{"formula": "tetragonal Na3SbS4", "sg": "P-421c", "xc": "r²SCAN", "enthalpy of formation [eV per atom]": -0.9}